{"compound": "Bi2SnTe5", "space_group": "P1, #1", "method": "r2SCAN+rVV10", "net moment m per formula unit [Bohr magnetons]": 0.00}